Computed values

crystal	space group	functional	result
CaUO3	Pmma	r2SCAN+U	electron DOS effective mass 1.0 m0; effective density of states for electrons at room temperature 2.5e+19 per cm³; energy offset of the next same-spin conduction band 0.35 eV; effective mass of holes 21 m0; m*_DOS,h 17 m0; effective density of states at the valence band edge at room temperature 1.8e+21 per cm³
orthorhombic F2Fr5NbO4	Amm2	r2SCAN+rVV10	electron DOS effective mass 0.42 m0; effective density of states for electrons at room temperature 6.8e+18 per cm³; energy separation between the two lowest conduction bands 1.34 eV; effective mass of holes 4.2 m0; m*_DOS,h 11 m0; effective density of states at the valence band edge at room temperature 9.4e+20 per cm³
rhombohedral CsIF6 (cesium hexafluoroiodate(V))	R-3	r²SCAN	electron DOS effective mass 6.9 m0; effective density of states for electrons at room temperature 4.6e+20 per cm³; energy separation between the two lowest conduction bands 0.11 eV; effective mass of holes 17 m0; m*_DOS,h 26 m0; effective density of states at the valence band edge at room temperature 3.4e+21 per cm³
monoclinic K2O4PbSr	P2/m	r²SCAN	electron DOS effective mass 0.39 m0; effective density of states for electrons at room temperature 6.1e+18 per cm³; energy separation between the two lowest conduction bands 3.89 eV; effective mass of holes 3.0 m0; m*_DOS,h 4.4 m0; effective density of states at the valence band edge at room temperature 2.3e+20 per cm³
monoclinic NbO8P2Rb	P21/c	r²SCAN	electron DOS effective mass 9.6 m0; effective density of states for electrons at room temperature 7.5e+20 per cm³; energy separation between the two lowest conduction bands 0.00 eV; effective mass of holes 15 m0; m*_DOS,h 11 m0; effective density of states at the valence band edge at room temperature 9.5e+20 per cm³
DyTmO2(CN2)	P3m1	r²SCAN	electron DOS effective mass 0.73 m0; effective density of states for electrons at room temperature 1.6e+19 per cm³; energy separation between the two lowest conduction bands 1.20 eV; effective mass of holes 2.9 m0; m*_DOS,h 7.9 m0; effective density of states at the valence band edge at room temperature 5.6e+20 per cm³
monoclinic ordered Rb0.5K0.5AsO3	C2/c	r²SCAN	electron DOS effective mass 0.57 m0; effective density of states for electrons at room temperature 1.1e+19 per cm³; energy separation between the two lowest conduction bands 0.96 eV; effective mass of holes 9.0 m0; m*_DOS,h 9.5 m0; effective density of states at the valence band edge at room temperature 7.4e+20 per cm³
cubic K4O12PbPu3	Im-3m	r²SCAN	electron DOS effective mass 6.2 m0; effective density of states for electrons at room temperature 3.9e+20 per cm³; energy offset of the next same-spin conduction band 0.00 eV; separation between the spin-up and spin-down conduction band minima 1.11 eV; effective mass of holes 1.4 m0; m*_DOS,h 1.2 m0
LuSc2N3	P-3m1	r²SCAN	electron DOS effective mass 0.65 m0; effective density of states for electrons at room temperature 1.3e+19 per cm³; energy separation between the two lowest conduction bands 3.13 eV; effective mass of holes 0.47 m0; m*_DOS,h 0.71 m0; effective density of states at the valence band edge at room temperature 1.5e+19 per cm³
BaSi2As2	P42mc	r2SCAN+rVV10	electron DOS effective mass 1.1 m0; effective density of states for electrons at room temperature 3e+19 per cm³; energy separation between the two lowest conduction bands 0.30 eV; effective mass of holes 0.28 m0; m*_DOS,h 0.26 m0; effective density of states at the valence band edge at room temperature 3.4e+18 per cm³
rhombohedral AuBr2Li	R-3m	r2SCAN+rVV10	electron DOS effective mass 0.70 m0; effective density of states for electrons at room temperature 1.5e+19 per cm³; energy separation between the two lowest conduction bands 3.35 eV; effective mass of holes 1.5 m0; m*_DOS,h 5.4 m0; effective density of states at the valence band edge at room temperature 3.2e+20 per cm³
trigonal Cs3O8Se2Tl	P-3m1	r²SCAN	electron DOS effective mass 0.61 m0; effective density of states for electrons at room temperature 1.2e+19 per cm³; energy separation between the two lowest conduction bands 1.16 eV; effective mass of holes 2.9 m0; m*_DOS,h 4.0 m0; effective density of states at the valence band edge at room temperature 2e+20 per cm³
SrThP2S8	P42/mbc	r2SCAN+rVV10	electron DOS effective mass 3.1 m0; effective density of states for electrons at room temperature 1.3e+20 per cm³; energy separation between the two lowest conduction bands 0.00 eV; effective mass of holes 3.1 m0; m*_DOS,h 6.4 m0; effective density of states at the valence band edge at room temperature 4e+20 per cm³
trigonal AlIrLaO6	P-31c	r²SCAN	electron DOS effective mass 3.4 m0; effective density of states for electrons at room temperature 1.6e+20 per cm³; energy offset of the next same-spin conduction band 0.00 eV; effective mass of holes 3.5 m0; m*_DOS,h 4.9 m0; effective density of states at the valence band edge at room temperature 2.7e+20 per cm³
triclinic Br2F4RuTl2	P-1	r²SCAN	electron DOS effective mass 13 m0; effective density of states for electrons at room temperature 1.2e+21 per cm³; energy offset of the next same-spin conduction band 0.00 eV; effective mass of holes 8.7 m0; m*_DOS,h 7.6 m0; effective density of states at the valence band edge at room temperature 5.3e+20 per cm³
tetragonal Mn(BH4)2 (manganese(II) borohydride)	I41/acd	r²SCAN	electron DOS effective mass 2.4 m0; effective density of states for electrons at room temperature 9.1e+19 per cm³; energy offset of the next same-spin conduction band 0.34 eV; effective mass of holes 7.3 m0; m*_DOS,h 5.3 m0; effective density of states at the valence band edge at room temperature 3.1e+20 per cm³
trigonal AgBiF6Ni	P-31c	r2SCAN+U	electron DOS effective mass 1.5 m0; effective density of states for electrons at room temperature 4.8e+19 per cm³; energy offset of the next same-spin conduction band 0.39 eV; effective mass of holes 39 m0; m*_DOS,h 31 m0; effective density of states at the valence band edge at room temperature 4.4e+21 per cm³
C13H22SSi2	P-1	r2SCAN+rVV10	electron DOS effective mass 3.9 m0; effective density of states for electrons at room temperature 1.9e+20 per cm³; energy separation between the two lowest conduction bands 0.22 eV; effective mass of holes 9.4 m0; m*_DOS,h 8.4 m0; effective density of states at the valence band edge at room temperature 6.1e+20 per cm³
rhombohedral Cl18HfNb6	R-3	r2SCAN+rVV10	electron DOS effective mass 14 m0; effective density of states for electrons at room temperature 1.3e+21 per cm³; energy separation between the two lowest conduction bands 0.00 eV; effective mass of holes 9.6 m0; m*_DOS,h 5.4 m0; effective density of states at the valence band edge at room temperature 3.2e+20 per cm³
TlMn2SnO6	P1	r2SCAN+U	electron DOS effective mass 0.30 m0; effective density of states for electrons at room temperature 4.1e+18 per cm³; energy offset of the next same-spin conduction band 1.29 eV; effective mass of holes 6.1 m0; m*_DOS,h 8.0 m0; effective density of states at the valence band edge at room temperature 5.7e+20 per cm³
Rb2Pm2PaS6	C2/m	r2SCAN+rVV10	electron DOS effective mass 1.1 m0; effective density of states for electrons at room temperature 3e+19 per cm³; energy offset of the next same-spin conduction band 0.07 eV; separation between the spin-up and spin-down conduction band minima 0.08 eV; effective mass of holes 30 m0; m*_DOS,h 8.9 m0
trigonal BiO8P2Sc	P-3m1	r²SCAN	electron DOS effective mass 5.8 m0; effective density of states for electrons at room temperature 3.5e+20 per cm³; energy separation between the two lowest conduction bands 0.52 eV; effective mass of holes 4.1 m0; m*_DOS,h 5.5 m0; effective density of states at the valence band edge at room temperature 3.3e+20 per cm³
tetragonal Ba4CuO12W2Y	P4/mmm	r²SCAN	electron DOS effective mass 1.6 m0; effective density of states for electrons at room temperature 4.9e+19 per cm³; energy separation between the two lowest conduction bands 0.70 eV; effective mass of holes 1.7 m0; m*_DOS,h 5.0 m0; effective density of states at the valence band edge at room temperature 2.8e+20 per cm³
Cs2ThMo3O12	Pnnm	r²SCAN	electron DOS effective mass 12 m0; effective density of states for electrons at room temperature 1.1e+21 per cm³; energy separation between the two lowest conduction bands 0.00 eV; effective mass of holes 34 m0; m*_DOS,h 15 m0; effective density of states at the valence band edge at room temperature 1.5e+21 per cm³